{"compound": "Co3GeHf2", "space_group": "#194", "method": "PBEsol+DMFT", "long-time d-shell moment in the paramagnet (maximum over sites) [μB]": 0.142, "largest instantaneous d-shell moment m_inst [μB]": 1.442, "mass enhancement factor": 1.267}
{"compound": "Ca2CuInP2", "space_group": "#187", "method": "PBEsol", "lowest Γ-point phonon frequency excluding acoustic modes (imaginary reported as negative) [cm⁻¹]": -142.9}
{"compound": "Cu3Ag", "space_group": "Pmmm", "method": "r2SCAN", "bulk resistivity times mean free path along the axis where the product is largest [×10⁻¹⁶ Ω m²]": 8.26}
{"compound": "Ba2SrCaCd", "space_group": "P4/mmm", "method": "PET-OMat-S (machine-learned potential)", "G_Hill [GPa]": 5.06, "Hill Young's modulus EH [GPa]": 13.33, "single-crystal elastic constant C11 [GPa]": 24.15, "single-crystal elastic constant C12 [GPa]": 6.45, "single-crystal elastic constant C13 [GPa]": 6.34, "single-crystal elastic constant C33 [GPa]": 23.17}
{"compound": "Cs3Pm3PaS8", "space_group": "R-3m", "method": "r2SCAN+rVV10", "average partial charge on cesium by Bader partitioning [e]": 0.81, "average partial charge on promethium by Bader partitioning [e]": 1.96, "average partial charge on protactinium by Bader partitioning [e]": 2.24, "average partial charge on sulfur by Bader partitioning [e]": -1.32}
{"compound": "Zr5Si3/ZnSe (110) Schottky contact", "method": "r2SCAN", "interface energy per unit area [J m⁻²]": 0.209}
{"compound": "Cu4Pt3", "space_group": "#160", "system": "under 3 GPa", "method": "OFR2", "DOS within ~0.2 eV of EF [states/eV per atom]": 0.494}
{"compound": "Nb2PtZn", "space_group": "#47", "method": "r2SCAN", "C44 [GPa]": 121, "C55 [GPa]": 27.7, "C66 [GPa]": 135}
{"compound": "AsLaS", "space_group": "#62", "system": "temperature: 900, bands: hse06, carriers: electrons, doping: 19", "method": "AMSET without the carriers' screening of phonons (r2SCAN's bands fitted to HSE06's, with spin-orbit coupling)", "Seebeck coefficient calculated with AMSET at 900 K and an electron concentration of 10¹⁹ cm⁻³ [μV K⁻¹]": -387, "(S²σ)_max (n-type, T = 900 K, AMSET) [μW/(cm K²)]": 28.8, "maximum n-type power factor along the best axis at 900 K (AMSET) [μW/(cm K²)]": 66.1, "ratio of the maximum n-type power factor along the best axis to the worst-axis power factor at the same carrier concentration (AMSET, 900 K)": 15.4, "peak n-type ZT at 900 K with an assumed lattice thermal conductivity": 1.30}
{"compound": "YZn4", "space_group": "#139", "method": "r2SCAN", "average partial charge on yttrium by Bader partitioning [e]": 1.71, "average partial charge on zinc by Bader partitioning [e]": -0.43}
{"compound": "Ca2FeH8Sr", "space_group": "#164", "system": "57Fe Mössbauer spectrum", "method": "r2SCAN", "Fe isomer shift relative to α-Fe [mm/s]": -0.01, "electric quadrupole splitting at the iron nucleus [mm/s]": 0.33, "electric field gradient Vzz at Fe [×10²¹ V/m²]": 1.97, "Fe-site field-gradient asymmetry parameter": 0.00}
{"compound": "monoclinic hafnium dioxide", "system": "Al_Hf-F_O complex", "method": "HSE06", "remark": "the host may rearrange around Al_Hf–F_O(+2); the host may rearrange around Al_Hf(+1)", "association energy for Fermi level at the host's own trapped hole's level (isolated defects minus complex) [eV]": -0.03}